Simulation summary

| compound | space group | functional | result |
|---|---|---|---|
| CaAg2AlSe4 | I222 | GGA-PBEsol | unit-cell volume 368.0 Å³; number of atoms in the cell 16 |
| CsLuTeSe | R3m | r2SCAN meta-GGA | unit cell volume (hexagonal axes, Z = 3) 416.0 Å³; volume per atom 34.66 Å³ |
| bcc Sb | - | MACE-MPA-0 (machine-learned potential) | cell volume 53.62 Å³; number of atoms in the cell 2 |
| rhombohedral ScGaN2 | R-3m | r2SCAN meta-GGA | unit cell volume (hexagonal axes) 125.2 Å³; number of formula units Z 3 |
| rhombohedral InGaTe2 | R3m | MACE-MPA-0+D3(BJ) (machine-learned potential) | cell volume V (hexagonal axes) 377.0 Å³; number of formula units Z 3 |
| cubic Zr4ON3 | Pm-3m | r2SCAN meta-GGA | volume of the unit cell 96.24 Å³; number of formula units Z 1 |
| wurtzite ZnO | P63mc | SevenNet-l3i5+D3(BJ) (machine-learned potential) | unit cell volume 48.61 Å³; number of formula units Z 2; volume per atom 12.15 Å³ |
| monoclinic CaScLiS3 | C2/m | r2SCAN meta-GGA | volume of the unit cell 466.4 Å³; number of formula units Z 4 |
| Hf2ZrIr6Pt3 | C2/m | r2SCAN meta-GGA | volume of the conventional unit cell (24 atoms) 373.3 Å³; volume per atom 15.55 Å³ |
| triclinic Mo17O47 | P1 | r2SCAN+U | volume of the unit cell (Z = 1) 873.0 Å³; volume per atom 13.64 Å³ |
| monoclinic La24ScTi7O48 | Cm | HSE06 hybrid DFT | conventional cell volume (160 atoms) 2568 Å³; volume per atom 16.05 Å³ |
| Rb3Co2Ta3O12 | P-62m | PBE+U | unit cell volume (Z = 1) 314.8 Å³ |
| tetragonal GeBi2S2Te2 | I-4m2 | r2SCAN meta-GGA | volume of the unit cell (Z = 2) 418.5 Å³ |
| LiZrCu4 | F-43m | PET-OMAD-S (machine-learned potential) | conventional cell volume 324.7 Å³; number of atoms in the cell 24 |
| RbGd2F7 | Cmmm | GGA-PBE | cell volume V 376.6 Å³; number of atoms in the cell 20; volume per atom 18.83 Å³ |
| tetragonal Li2BaTe2 | I4/mmm | r2SCAN meta-GGA | unit-cell volume (10 atoms) 287.5 Å³; volume per atom 28.75 Å³ |
| monoclinic PdSnS4 | P2/m | r2SCAN+rVV10 | unit cell volume (Z = 1) 128.3 Å³ |
| monoclinic Ta2V3Ga | Cm | r2SCAN meta-GGA | unit cell volume (Z = 4) 360.7 Å³ |
| orthorhombic V3In | Cmcm | GGA-PBEsol | unit cell volume (16 atoms) 238.6 Å³ |
| orthorhombic Ba3Al2Si2 | Immm | GGA-PBEsol | unit cell volume (14 atoms) 426.2 Å³; volume per atom 30.44 Å³ |
| monoclinic SrH2S4 | P21 | rev-vdW-DF2 | unit cell volume (Z = 2) 262.4 Å³ |
| trigonal ZrCu2P2 | P-3m1 | GGA-PBEsol | unit cell volume (5 atoms) 75.00 Å³; volume per atom 15.00 Å³ |
| stannite CuZn2GaSe4 | I-42m | r2SCAN meta-GGA | volume of the unit cell (Z = 2) 356.3 Å³ |
| rhombohedral CoAgCu2 | R3m | GGA-PBEsol | volume of the conventional unit cell (hexagonal axes) 151.3 Å³; number of formula units Z 3 |